DFT results

At the r²SCAN+rVV10 level, amorphous Sb₃₅Te₃₇Se₂₈ (at.%) (remark: a learned potential made the glass) shows a density of 5.610 g/cm³, a Young's modulus of 21.837 GPa, a mean coordination of 2.592, a mean bond length of 2.786 Å and a formation energy of -0.075 eV/atom.
According to r²SCAN, Mn8FeGe7N16 (P-4) has a density of 5.47 g/cm³, an energy above competing phases of 29 meV/atom, a cohesive energy of 4.57 eV/atom and a states at Fermi level of 0.08 per eV per atom.
According to a learned potential, amorphous Si₉As₃₅Te₄₃.₇S₁₂.₃ (at.%) has a density of 4.585 g/cm³, a number density of 31.223 atoms/nm³ and a mean coordination of 2.608.
At the HSE06 level, Zn₇Ni₈SnO₁₆ (R3̄m, No. 166) shows a density of 6.88 g/cm³ and an energy above competing phases of 168 meV/atom.
According to r²SCAN, Ag6In (R-3) (remark: elastically unstable) has a density of 10 g/cm³.
At the r²SCAN level, amorphous Co₇₉Y₂₁ (at.%) (remark: a learned potential made the glass) shows a density of 7.33 g/cm³.
At the r²SCAN level, Y₂ZnSe₄ spinel shows a density of 4.93 g/cm³, an energy above competing phases of 49 meV/atom and a cohesive energy of 4.60 eV/atom.
According to PBEsol, Mn2NiPdAl4 (Pmmm) (2 + 2 superlattice) has a density of 6.235 g/cm³, a mean distance to the nearest neighbour of 2.530 Å, a lattice constant a of 2.817 Å, a lattice constant b of 6.404 Å, a lattice constant c of 11.31 Å and a mean distance from Pd to its 12 nearest neighbours of 2.686 Å.
At the r²SCAN+rVV10 level, Sb₂₀S₃F₅₄ (P1, No. 1) shows a density of 4.71 g/cm³, an energy above competing phases of 20 meV/atom and a cohesive energy of 3.78 eV/atom.
According to r²SCAN, Al₂VO₄ (P4₁22, No. 91) has a density of 4.21 g/cm³, an energy above competing phases of 36 meV/atom and a cohesive energy of 6.31 eV/atom.
At the r²SCAN+rVV10 level, NaAlSi2N4 (Pc) shows a density of 3.23 g/cm³, an energy above competing phases of 102 meV/atom and a cohesive energy of 5.48 eV/atom.
At the r²SCAN level, YLuZrP₃ (Cmcm, No. 63) shows a density of 6.023 g/cm³, a mean distance to the nearest neighbour of 2.695 Å, a lattice constant a of 5.486 Å, a lattice constant b of 16.42 Å, a lattice constant c of 5.484 Å and a mean distance from Y to its 6 nearest neighbours of 2.761 Å.
At the r²SCAN level, NbGa₂Al (I4/mmm, No. 139) shows a density of 6.93 g/cm³, an energy above competing phases of 51 meV/atom, a cohesive energy of 4.30 eV/atom and a states at Fermi level of 0.14 per eV per atom.
At the r²SCAN level, LaRhGe (P4/nmm, No. 129) shows a density of 7.90 g/cm³, a cohesive energy of 5.35 eV/atom and a states at Fermi level of 0.518 per eV per atom.
According to r²SCAN+rVV10, NbPdS3 (Pmc21) has a density of 5.16 g/cm³, an energy above competing phases of 42 meV/atom and a cohesive energy of 4.98 eV/atom.
At the r²SCAN level, Mo₂OsB₂ (Pnnm, No. 58) shows a density of 12.09 g/cm³, an energy above competing phases of 50 meV/atom, a cohesive energy of 6.72 eV/atom and a states at Fermi level of 0.56 per eV per atom.
According to r²SCAN, SrRh₂F₁₁ (I4/mcm, No. 140) has a density of 3.92 g/cm³.
At the r²SCAN+rVV10 level, Hf2Ti3Ge4 (P21/c) shows a density of 8.78 g/cm³, an energy above competing phases of -60 meV/atom, a cohesive energy of 5.78 eV/atom and a states at Fermi level of 0.60 per eV per atom.
At the r²SCAN level, Mn₆Fe₇ (P1̄, No. 2) shows a density of 7.25 g/cm³, an energy above competing phases of 97 meV/atom, a cohesive energy of 3.91 eV/atom and a states at Fermi level of 0.75 per eV per atom.
At the r²SCAN level, BaMg2PAs (P3m1) shows a density of 3.729 g/cm³, a mean distance to the nearest neighbour of 2.776 Å, a lattice constant a of 4.421 Å, a lattice constant c of 7.679 Å and a mean distance from the Ba site to its 6 nearest neighbours of 3.318 Å.
At the r²SCAN+rVV10 level, an amorphous solid of 10.0% As, 32.5% Ge, 57.5% Se by atoms (remark: a learned potential made the glass) shows a density of 4.41 g/cm³.
According to r²SCAN+rVV10, amorphous (HfO₂)₀.₇₈₈(Al₂O₃)₀.₂₁₂ (remark: a learned potential made the glass) has a density of 7.68 g/cm³.
At the r²SCAN level, ordered Mg₀.₂₅Zn₀.₇₅O (Cm, No. 8) shows a density of 5.00 g/cm³, an energy above competing phases of 25 meV/atom and a cohesive energy of 4.13 eV/atom.
According to r²SCAN, Au₃Cu₂ (R3̄m, No. 166) has a density of 15.43 g/cm³, a mean distance to the nearest neighbour of 2.630 Å, a lattice constant a of 2.824 Å, a lattice constant c of 33.55 Å and a mean distance from the Au site to its 12 nearest neighbours of 2.862 Å.
According to r²SCAN, In4PBi2Sb (I-4) has a density of 6.283 g/cm³, a mean distance to the nearest neighbour of 2.703 Å, a lattice constant a of 6.496 Å, a lattice constant c of 12.90 Å and a mean distance from the Bi site to its 4 nearest neighbours of 2.912 Å.
According to a learned potential, amorphous As24Ga11.5Te64.5 has a density of 5.350 g/cm³, a number density of 29.75 atoms/nm³ and a mean coordination of 2.632.
At the r²SCAN level, MgCd2O3 (Cmc21) shows a density of 5.64 g/cm³, an energy above competing phases of 85 meV/atom and a cohesive energy of 3.81 eV/atom.
At the PBEsol level, Mg3AlN3 (P63/mmc) shows a density of 2.456 g/cm³, a mean distance to the nearest neighbour of 1.920 Å, a lattice constant a of 3.552 Å, a lattice constant c of 17.56 Å and a mean distance from the Al site to its 2 nearest neighbours of 1.749 Å. Experiment gives Mg3AlN3 (hexagonal) a density of 2.8 g/cm³.
According to r²SCAN, MgAu2HfO4 (P2/c) has a density of 10.14 g/cm³, an energy above competing phases of 65 meV/atom and a cohesive energy of 5.43 eV/atom.
According to r²SCAN, BiNiO₃ (bismuth nickelate) (Pnma, No. 62) has a density of 8.57 g/cm³, an energy above competing phases of 29 meV/atom and a cohesive energy of 4.24 eV/atom.
According to r²SCAN, Hf16Ti16C32N (Cm) (no spin) has a density of 9.12 g/cm³, a cohesive energy of 7.48 eV/atom and a states at Fermi level of 0.125 per eV per atom.
According to r²SCAN, CrNi₁₅Sb₄ (P4/mmm, No. 123) has a density of 9.61 g/cm³, an energy above competing phases of 38 meV/atom, a cohesive energy of 4.24 eV/atom and a states at Fermi level of 0.75 per eV per atom.